Computed values

With r²SCAN, we obtain for Tm3FeSi3 (C2/m) a largest sphere-integrated spin magnetic moment (4f moments omitted) of 2.21 Bohr magnetons.
Calculations on Nd2MgIrO6 (P21/c) with r²SCAN yield a largest sphere-integrated spin magnetic moment (4f moments omitted) of 0.45 Bohr magnetons and a stabilization energy of the best altermagnetic state over the best competing magnetic state of -5.5 meV per magnetic atom.